Simulation summary

HSE06+SOC gives free carriers (electrons) in lithium tetrathiophosphate (Li₃PS₄) (space group Pmn2₁) a S (300 K, doping 1e+18 cm⁻³) of -587 μV K⁻¹, a S (300 K, doping 1e+19 cm⁻³) of -391 μV K⁻¹, a S (300 K, doping 1e+20 cm⁻³) of -208 μV K⁻¹ and a S (300 K, doping 1e+21 cm⁻³) of -63 μV K⁻¹. r2SCAN+U gives orthorhombic erbium manganite a b-axis electron effective mass of 0.77 m₀, a conduction-band effective mass along c of 2.9 m₀ and an electron m* (∥ a) of 3.6 m₀. r2SCAN meta-GGA predicts that Ti₃Rh₂Pt₂ (space group C2/m) has a g(EF) of 0.72 per eV per atom. DFT (PBEsol) gives KLi₂Sb (space group R-3m) an E_f of -0.56 eV atom⁻¹. r2SCAN meta-GGA gives pyrite-type zinc(II) fluoride a minimum Zn–F interatomic distance of 2.05 Å. r2SCAN+rVV10 predicts that NaCl-type lithium bromide has a max. AOFM for longitudinal acoustic waves of 4.95 10⁻¹⁵ s³/kg, a maximum n⁷p²/(ρv) for Brillouin scattering of 133.7 10⁻⁹ m² s/kg, a pressure derivative of the average refractive index (dn/dP) of 14.95 10⁻³ per GPa and a maximum stress-optic constant C of 5.00 per TPa. r2SCAN meta-GGA predicts that Cu as a dilute alloying solute in SrNi₂P₂ (space group I4/mmm) (remark: it replaces Ni) has a solution energy referenced to the solute chemical potential at saturation of 0.31 eV and a solute-induced volume change of 1.8 Å³ per solute atom. r2SCAN+D3(BJ)-ATM predicts that Sb substituting for Mg (site 3 of 3) in Mg4STe3 (space group Pmn21) (1 in 16) has a total spin moment per cell of 1 μ_B and a largest atomic spin magnetic moment of 0.400 μ_B. r2SCAN meta-GGA gives heidornite (Na₂Ca₃B₅O₈(SO₄)₂(OH)₂Cl) a largest phonon frequency in the Brillouin zone of 3640 cm-1, a phonon band centre of 604 cm-1, a Debye temperature from the first moment of the phonon density of states of 1159 K, a largest phonon band gap of 2158 cm-1, a zero-point energy (ZPE) of 112.4 meV/atom and a constant-volume specific heat (Cv, 298 K) of 0.810 J/(g K). HSE12s predicts that the neutral magnesium vacancy (V_{Mg}) (next to 3 S and 1 Se) in Mg₃Zn₄S₂Se₅ (space group R3m) (supercell size: 42 atoms) has a calculated maximum bandgap in the neighbourhood of the Fermi energy of 2.525 eV, a calculated energy gap between occupied and unoccupied states of 0.000 eV, a total spin moment per cell of 2 μ_B and a largest atomic spin magnetic moment of 0.502 μ_B. r2SCAN meta-GGA predicts that LaPd₄In₆ (space group P-6m2) has a bandwidth of hyperbolic dispersion of 0.00 eV and an average interband ε₂ between 800 and 2500 nm of 50. r2SCAN meta-GGA gives CaNiAl₂ (space group Cmcm) an interband contribution to ε2 at 3 eV of 12 and an interband contribution to ε2 at 5 eV of 5.3. HSE06 hybrid DFT gives Be on B's site in BiB2O4F (space group P32) (site 3a at 0.02 0.4 0.45) (remark: further charges may be stable) a charge-state transition level (−/0) referenced to the VBM of 0.76 eV and a charge-state transition level (−/0) under the CBM of 5.19 eV. r2SCAN meta-GGA gives Tl₂Hf(BO₃)₂ (space group R-3m) a r2SCAN band gap without spin-orbit coupling of 4.02 eV. r2SCAN meta-GGA gives MgRhZn (space group Amm2) an E_f of -0.45 eV atom⁻¹. DFT (PBEsol) gives V₈CrW (space group C2/m) a lowest Γ-point phonon frequency excluding acoustic modes (imaginary reported as negative) of 132.5 cm-1. r2SCAN meta-GGA predicts that Ir₂TaAl (space group I4/mmm) has a Fermi-level DOS including spin-orbit effects of 0.18 per eV per atom and an E_coh (SOC) of 6.80 eV atom⁻¹. r2SCAN+rVV10 predicts that In₂S₅ (space group C2/c) has an E_f of -0.47 eV atom⁻¹. r2SCAN meta-GGA gives HfZn₂₂ (space group Fd-3m) an average Bader charge of Hf of 1.39 e and an average Bader charge of Zn of -0.06 e. r2SCAN meta-GGA gives LiRh (space group P-6m2) an ε1 at 633 nm of -7.1 and an imaginary part of the dielectric function at 633 nm of 12. PET-OMat-S (machine-learned potential) predicts that In₅BAs₂Sb₄ (space group P3m1) has a lowest Γ-point phonon frequency excluding acoustic modes (imaginary reported as negative) of 10.45 cm-1. DFT (PBEsol) gives NbTi₅C₆ (space group P-3m1) (uniaxially strained by +3% along [0001]) (remark: without LO-TO splitting) an ω_max(Γ) of 708 cm-1. r2SCAN+SOC gives Ag₂NiCr₂S₆ (space group C2/m) a MAE density of 0.047 MJ/m³ and a MAE of 0.031 meV per magnetic atom. DFT (PBEsol) gives Cs3RbAu2AsP (space group Pm) (remark: doubtful) an ε∞ (isotropic average) of 7.390 and a static refractive index n(0) averaged over directions of 2.718.